{"compound": "Cr₂Ge₅Ti₄", "space_group": "Ibam, no. 72", "method": "GGA-PBEsol", "volume of the unit cell [Å³]": 631.8, "number of formula units Z": 4}
{"compound": "MgO₅Ti₂", "space_group": "Pmmn, no. 59", "method": "WC", "volume of the conventional unit cell (Z = 2) [Å³]": 191.2}
{"compound": "AlGePr", "space_group": "I4₁md, no. 109", "method": "GGA-PBEsol", "unit cell volume [Å³]": 259.4, "number of formula units Z": 4}
{"compound": "Cd2SeS", "space_group": "P-4m2", "method": "GGA-PBEsol", "cell volume V (4 atoms) [Å³]": 105.9}
{"compound": "Sn3Ge5", "space_group": "Pm", "method": "GGA-PBEsol", "volume of the conventional unit cell (16 atoms) [Å³]": 434.0}
{"compound": "SiO2", "space_group": "P6222", "method": "MACE-MPA-0 (machine-learned potential)", "cell volume V [Å³]": 125.9, "number of formula units Z": 3, "volume per atom [Å³]": 13.98}
{"compound": "As₄BaLaV₄", "space_group": "P4/mmm, no. 123", "method": "r²SCAN", "unit cell volume [Å³]": 208.5, "number of atoms in the cell": 10, "volume per atom [Å³]": 20.85}
{"compound": "Cd₂Hg₂Se₃Te", "space_group": "P3m1, no. 156", "method": "GGA-PBEsol", "unit cell volume [Å³]": 239.4, "number of formula units Z": 1}
{"compound": "Ba₂₄FO₃₁TcZr₃", "space_group": "P4mm, no. 99", "method": "r²SCAN", "volume of the unit cell (60 atoms) [Å³]": 1250, "volume per atom [Å³]": 20.83}
{"compound": "Ba₃O₇Zr₂", "space_group": "I4/mmm, no. 139", "method": "B3LYP", "unit cell volume [Å³]": 394.6, "number of formula units Z": 2}
{"compound": "GeNa₂O₄Zn", "space_group": "Pc, no. 7", "method": "r2SCAN+rVV10", "unit cell volume [Å³]": 209.0, "number of formula units Z": 2}
{"compound": "Li₂O₄Rb₂Th", "space_group": "C2/m, no. 12", "method": "DFT-LDA", "unit-cell volume [Å³]": 290.8, "number of formula units Z": 2}
{"compound": "C₂NNb₈", "space_group": "C2/m, no. 12", "method": "r²SCAN", "cell volume V [Å³]": 328.7, "number of formula units Z": 2}
{"compound": "I₃Tl", "space_group": "R3̄m, no. 166", "method": "r2SCAN+rVV10", "volume of the conventional unit cell (hexagonal axes) [Å³]": 572.8, "number of atoms in the cell": 12}
{"compound": "CuDy₂S", "space_group": "Cmcm, no. 63", "method": "r²SCAN", "unit cell volume (Z = 4) [Å³]": 339.8}
{"compound": "Ga₂GeS", "space_group": "R3̄m, no. 166", "method": "HSE", "unit cell volume (hexagonal axes) [Å³]": 221.1, "number of atoms in the cell": 12}
{"compound": "O₆PbV₂", "space_group": "Pnma, no. 62", "method": "r²SCAN", "cell volume [Å³]": 456.5, "number of atoms in the cell": 36}
{"compound": "In2GaAs3", "space_group": "P3m1", "method": "PET-MAD-S 1.6 (machine-learned potential)", "volume of the unit cell [Å³]": 159.5, "number of formula units Z": 1}
{"compound": "Ca₂HN", "space_group": "R3m, no. 160", "method": "r²SCAN", "cell volume (hexagonal axes) [Å³]": 197.1, "number of formula units Z": 3}
{"compound": "ordered HgSe₀.₁₂₅S₀.₃₇₅Te₀.₅", "space_group": "P3m1, no. 156", "method": "DFT-LDA", "unit-cell volume (16 atoms) [Å³]": 472.8, "volume per atom [Å³]": 29.55}
{"compound": "AsCs₂F₅", "space_group": "I4mm, no. 107", "method": "HSE", "unit cell volume [Å³]": 379.2, "number of atoms in the cell": 16}
{"compound": "LaYTa2O8", "space_group": "P2", "method": "GGA-PBE", "unit cell volume (Z = 1) [Å³]": 159.2, "volume per atom [Å³]": 13.27}
{"compound": "Hf₄Nb₃Pt", "space_group": "P4/mmm, no. 123", "method": "r²SCAN", "cell volume (8 atoms) [Å³]": 154.6}
{"compound": "H₆PbPt", "space_group": "R3̄m, no. 166", "method": "PET-OMat-S (machine-learned potential)", "volume of the unit cell (hexagonal axes) [Å³]": 252.2, "number of atoms in the cell": 24, "volume per atom [Å³]": 10.51}
{"compound": "Ir₂O₇Pb₂ pyrochlore", "method": "GGA-PBEsol", "unit cell volume (Z = 8) [Å³]": 1082}
{"compound": "CaHgSr₃", "space_group": "Cm, no. 8", "method": "r²SCAN", "volume of the unit cell (20 atoms) [Å³]": 887.0}
{"compound": "ordered Ga₀.₇₅Al₀.₂₅P₀.₇₅As₀.₂₅", "space_group": "Cm, no. 8", "method": "DFT-LDA", "volume of the unit cell (16 atoms) [Å³]": 326.2}
{"compound": "Li₂S₃Si", "space_group": "Cmc2₁, no. 36", "method": "r²SCAN", "conventional cell volume [Å³]": 469.7, "number of atoms in the cell": 24}
{"compound": "rhombohedral FeLaO₃", "method": "SevenNet-0 (machine-learned potential)", "volume of the unit cell (hexagonal axes) [Å³]": 375.3, "number of atoms in the cell": 30}
{"compound": "gaspéite (CNiO₃)", "method": "GGA-PBEsol", "unit cell volume (hexagonal axes, 30 atoms) [Å³]": 262.4}
{"compound": "CrTe₄V", "space_group": "P2₁/c, no. 14", "method": "r2SCAN+rVV10", "cell volume V (12 atoms) [Å³]": 305.8}
{"compound": "As₂Sn₂Te₅", "space_group": "P3̄m1, no. 164", "method": "rev-vdW-DF2", "conventional cell volume (Z = 1) [Å³]": 268.5}